DFT results

According to HSE06, Ag2PbIrBr8 (P2/m) has a calculated energy gap for one spin direction of 2.50 eV.
According to vdW-DF2, HgBe3S3Se (R3m) (+2% uniaxial strain along [11-20], other dimensions held) has a calculated band gap of 0.8 eV.
At the optPBE-vdW level, Be3ZnTeS3 (R3m) shows a B_0 of 73 GPa.
At the r2SCAN level, V2FeGe (Ama2) shows a shear modulus G of 101 GPa, a tensile modulus of 254 GPa, a Poisson's coefficient ν of 0.25, a crystal density of 7.52 g/cm3, a bulk modulus B of 172 GPa and an A^U of 0.25.
At the r2SCAN level, TaFe5Pt6 (Cmmm) shows a volume magnetization μ_0M of 1.11 T and a spin polarisation P(E_F) of -38 %.
According to r2SCAN+rVV10, BaZnOTe (P6_3mc) (remark: without LO-TO splitting) has a highest Γ-point phonon frequency of 579 1/cm.
At the HSE06 level, Ag3(AsF6)I2 (C2/m) shows a calculated smallest valence-to-conduction band separation at the same k-point of 2.82 eV, a calculated band gap in the presence of spin-orbit coupling of 2.80 eV and a calculated minimum direct band gap with spin-orbit coupling of 2.80 eV.
At the r2SCAN + spin-orbit coupling level, Ag3Br2Cl (P3m1) shows a r2SCAN gap with SOC of 1.44 eV.
At the r2SCAN level, IrPt2Ga8 (C2/m) shows an orbital-resolved DOS at E_F for Ir 5d (eV⁻¹ per Ir atom) of 0.29, an orbital-resolved DOS at E_F for Pt 5d (eV⁻¹ per Pt atom) of 0.20, an orbital-resolved DOS at E_F for Ga 4s (eV⁻¹ per Ga atom) of 0.055 and an orbital-resolved DOS at E_F for Ga 4p (eV⁻¹ per Ga atom) of 0.19.
According to r2SCAN, CaPtSbO6 (P-31c) has a ρλ figure of merit along the worst transport axis of 44.0 ×10⁻¹⁶ Ω m² and a transport spin polarisation of -100 %.
According to r2SCAN, Ca2Au7Al3 (P2/m) has a formation energy from the elements of -0.6 eV atom⁻¹.
At the r2SCAN level, the (131) LaSnGe surface (Cmcm) shows a surface formation energy of 0.7 J/m2.
At the PBEsol level, the (11-20) ScZrP2 surface (R-3m) (film thickness 3.7 Å) shows a calculated band gap of 0.0 eV.
According to r2SCAN+rVV10, Li2Ba2BiP (P-6m2) has a formation energy relative to the convex hull of 38 meV/atom, a cohesion energy of 3.33 eV atom⁻¹, a crystal density of 5.02 g/cm3 and a ΔH_f (incl. SOC) of -1.028 eV atom⁻¹.
At the r2SCAN + spin-orbit coupling level, Hg4Te3Se (Pmn21) (remark: The undoped crystal's own electrons and holes change the coefficient by 10 μV/K or more up to 10¹⁹ per cm³ at 300 K, up to 10²⁰ at 600 K and up to 10²⁰ at 900 K, and the second set's often at heavier doping and lower temperature too. Those values, of which some even have their sign reversed, hang on the gap, and on giving electrons and holes the same relaxation time. r2SCAN usually makes a gap too narrow. HSE06 gives these bands no gap) shows an equilibrium electron-hole pair density of the undoped crystal at room temperature of 2.2e+18 per cm³, an equilibrium electron-hole pair density of the undoped crystal at 600 K of 7.4e+18 per cm³ and an equilibrium electron-hole pair density of the undoped crystal at 900 K of 1.5e+19 per cm³.
At the r2SCAN level, a neutral Co vacancy defect in CoIr7 (Fm-3m) (cobalt chemical potential at its upper limit) shows a ΔE_f without atomic relaxation of 1.58 eV and a ΔM_net of -2.4 μB.